First-principles data

[VASP (PBE+U)] Hg in 1000 nm of Ga21In15N36, doped to 3e16 cm⁻³: open-circuit potential = 1.46 V